First-principles data

According to r²SCAN + SOC, Ba2PtO3 in Immm (remark: The undoped crystal's own electrons and holes change the coefficient by 10 μV/K or more up to 10¹⁸ per cm³ at 300 K, up to 10²⁰ at 600 K and up to 10²⁰ at 900 K, and the second set's often at heavier doping and lower temperature too. Those values, of which some even have their sign reversed, hang on the gap, and on giving electrons and holes the same relaxation time. r2SCAN usually makes a gap too narrow. HSE06 gives these bands a gap of 1.71 eV) has a undoped conductivity over relaxation time (c, 300 K) of 0.00028 ×10¹⁸ per Ω m s, a undoped conductivity over relaxation time (c, 600 K) of 0.021 ×10¹⁸ per Ω m s and a undoped conductivity over relaxation time (c, 900 K) of 0.091 ×10¹⁸ per Ω m s.
According to PBE0, Ta on Hf's site next to Y on Hf's site in HfZrO4 in Pc (an ordered alloy) has a binding energy (positive if they attract) (Ta_Hf(+1) + Y_Hf(0) → Ta_Hf–Y_Hf(+1)) of 0.05 eV, a binding energy (positive if they attract) (Ta_Hf(+1) + Y_Hf(-1) → Ta_Hf–Y_Hf(0)) of 0.23 eV and a binding energy (positive if they attract) (Ta_Hf(0) + Y_Hf(-1) → Ta_Hf–Y_Hf(-1)) of 0.05 eV.
At the r²SCAN + SOC level, Cu$_{4}$In$_{3}$AlSe$_{8}$ in P1, triclinic (remark: The undoped crystal's own electrons and holes change the coefficient by 10 μV/K or more up to 10¹⁹ per cm³ at 600 K and up to 10²⁰ at 900 K, and the second set's often at heavier doping and lower temperature too. Those values, of which some even have their sign reversed, hang on the gap, and on giving electrons and holes the same relaxation time. r2SCAN usually makes a gap too narrow. HSE06 gives these bands a gap of 1.01 eV) shows a undoped Seebeck coefficient (300 K) of -419 μV/K, a undoped Seebeck coefficient (600 K) of -203 μV/K and a undoped Seebeck coefficient (900 K) of -143 μV/K.
According to r2SCAN, a cobalt interstitial ($\mathrm{Co_{i}}$) in AlN glass (atomic ratio Al:N = 50:50) (averaged over sites, Fermi level at top of valence band, cobalt in equilibrium with its fcc metal) (remark: the same calculation in HSE06 failed its lab check in oxides; a learned potential made the glass) has a formation energy (charge +3) of 1.05 eV, a formation energy (charge +2) of 0.61 eV, a formation energy (charge +1) of 1.10 eV and a formation energy (charge 0) of 3.11 eV.
At the r2SCAN level, Fe2NiPt6 in Fmmm shows an elastic constant (C44) of 99.3 GPa, an elastic constant (C55) of 142 GPa and an elastic constant (C66) of 106 GPa.
At the HSE06 level, an iron interstitial ($\mathrm{Fe_{i}}$) in HfO glass (atomic ratio Hf:O = 33.3:66.7) (mean across sites) (remark: this method failed its lab check; a learned potential made the glass) shows a transition level below conduction band (+4/+3) of 5.15 eV, a transition level above valence band (+3/+2) of 1.94 eV, a transition level below conduction band (+3/+2) of 3.71 eV, a transition level above valence band (+2/+1) of 3.98 eV and a transition level below conduction band (+2/+1) of 1.68 eV.
According to r2SCAN, Cu$_{5}$Al in C2/m, monoclinic has a density of 8.06 g/cm³, an energy above competing phases of 8 meV/atom, a cohesive energy of 3.97 eV/atom and a states at Fermi level of 0.30 per eV per atom.
According to r²SCAN + SOC, rubidium cobalticyanide in P2$_{1}$/c, monoclinic has a valence spin splitting of 0.00 meV, a valence spin splitting coefficient α of 0.00 eV Å, a conduction spin splitting of 0.00 meV and a conduction spin splitting coefficient α of 0.00 eV Å.